Crystal & Symmetry & Functional & Remark & Result \\
\hline
Na$_{2}$MgGeTe$_{4}$ & I$\bar{4}$ & r²SCAN+rVV10 & - & conventional cell volume (16 atoms) 540.8 Å³ \\
Na$_{2}$AgI$_{3}$ & Immm & r²SCAN & - & conventional cell volume 382.3 Å³; number of formula units Z 2 \\
BeCd$_{4}$S$_{5}$ & I$\bar{4}$ & HSE06 & - & conventional cell volume (Z = 2) 454.4 Å³ \\
FePd & Pm$\bar{3}$m & MEAM (force field) & not the ground state & conventional cell volume 26.27 Å³; number of atoms in the cell 2 \\
MoPd & Pmma & r²SCAN & - & conventional cell volume (4 atoms) 60.12 Å³; volume per atom 15.03 Å³ \\
CsFe4Te4 & C2/m & r²SCAN & - & conventional cell volume 502.9 Å³; number of formula units Z 2 \\
Hg5S4Te & I-4 & Stillinger-Weber (force field) & - & conventional cell volume (20 atoms) 532.6 Å³; volume per atom 26.63 Å³ \\
Ta4Ir5P5 & I-4 & r²SCAN & - & conventional cell volume (28 atoms) 499.8 Å³; volume per atom 17.85 Å³ \\
NiO & Fm$\bar{3}$m & r²SCAN & doubtful & conventional cell volume (8 atoms) 69.83 Å³ \\
WIrCo$_{2}$ & Cmcm & r²SCAN & - & conventional cell volume 201.1 Å³; number of formula units Z 4 \\
fcc Nb & - & PBEsol & - & conventional cell volume (4 atoms) 73.44 Å³; volume per atom 18.36 Å³ \\
V$_{2}$Pt & Cmcm & PBE & - & conventional cell volume (12 atoms) 169.8 Å³; volume per atom 14.15 Å³ \\
ZnH$_{12}$TeO$_{9}$ & R3 & PBEsol & - & conventional cell volume (hexagonal axes, Z = 3) 587.7 Å³ \\
TiSi$_{3}$C$_{4}$ & P3m1 & PBE & - & conventional cell volume 89.66 Å³; number of atoms in the cell 8 \\
SrB$_{5}$C$_{2}$N$_{2}$H$_{3}$ & Cm & HSE06 & - & conventional cell volume (26 atoms) 246.0 Å³; volume per atom 9.460 Å³ \\
Ta$_{2}$NbS$_{6}$ & Cm & HSE06+D3(BJ) & - & conventional cell volume 327.0 Å³; number of atoms in the cell 18 \\